Within DFT-r2SCAN, LuPd2Al (space group Cmcm) is found to have a density of 9.86 g/cm³, an energy above competing phases of 37 meV/atom, a cohesive energy of 4.95 eV/atom and a states at Fermi level of 0.46 per eV per atom.
CaNi4Zn2 (space group P42/mnm) was studied in DFT-PBE, where its density equals 6.68 g/cm³, its energy above competing phases equals 41 meV/atom, its cohesive energy equals 3.50 eV/atom and its states at Fermi level equals 0.64 per eV per atom.
As measured, FeO(OH) (goethite, Pnma) has a density of 4.37 g/cm³ (from specific gravity). Within r2SCAN+U, ε-FeO(OH) (space group Pmn21) is found to have a density of 4.43 g/cm³.
LiZnNiF6 (space group Pc) was studied in r2SCAN+U, where its density equals 4.28 g/cm³ and its energy above competing phases equals 15 meV/atom.
Within DFT-r2SCAN, zircon-type PaSiO4 is found to have a density of 6.88 g/cm³, an energy above competing phases of 21 meV/atom and a cohesive energy of 7.10 eV/atom.
LiIn2Pb (space group P4/mmm) was studied in DFT-r2SCAN, where its density equals 7.50 g/cm³, its energy above competing phases equals 69 meV/atom, its cohesive energy equals 2.43 eV/atom and its states at Fermi level equals 0.38 per eV per atom.
Within DFT-r2SCAN, Te3O8 (space group C2) is found to have a density of 5.65 g/cm³, an energy above competing phases of 27 meV/atom and a cohesive energy of 3.63 eV/atom.
Within r2SCAN+rVV10, NiPdO4 (space group P2/m) is found to have a density of 6.09 g/cm³ and a cohesive energy of 4.13 eV/atom.
lutetium oxychloride (LuOCl) (space group P4/nmm) was studied in r2SCAN+D4, where its density equals 7.87 g/cm³.
Li2MgTiO4 (space group P4/nmm) was studied in DFT-PBE, where its density equals 3.43 g/cm³, its energy above competing phases equals 26 meV/atom and its cohesive energy equals 5.44 eV/atom.
LiYSiSe4 (space group Pnma) was studied in r2SCAN+rVV10, where its density equals 4.17 g/cm³, its energy above competing phases equals 36 meV/atom and its cohesive energy equals 4.39 eV/atom.
Experimentally, SbSeI (Pnma) has a density of 5.88 g/cm³ (298 K, X-ray). antimony selenoiodide (SbSeI) (space group Pnma) was studied in optB86b-vdW, where its density equals 5.72 g/cm³ and its energy above competing phases equals -38 meV/atom.
Within r2SCAN+rVV10, LiBaPo3 (space group Cmcm) is found to have a density of 7.42 g/cm³, an energy above competing phases of 10 meV/atom, a cohesive energy of 3.28 eV/atom and a states at Fermi level of 0.15 per eV per atom.
K2TiS3 (space group C2/c) (spin polarization neglected) was studied in DFT-PBE, where its density equals 2.26 g/cm³ and its cohesive energy equals 4.09 eV/atom.
In the lab, SnF2 (C2/c) shows a cohesive energy of 3.81 eV per atom (heats of formation). In the lab, SnF2 (monoclinic, C2/c) shows a density of 4.87 g/cm³ (single crystal). stannous fluoride (SnF2) (space group P41212) was studied in DFT-PBE, where its density equals 4.33 g/cm³, its energy above competing phases equals -51 meV/atom and its cohesive energy equals 4.10 eV/atom.
Within DFT-r2SCAN, Mg3Pt3Ge2Sb (space group Imm2) is found to have a density of 8.90 g/cm³, an energy above competing phases of 34 meV/atom, a cohesive energy of 4.27 eV/atom and a states at Fermi level of 0.40 per eV per atom.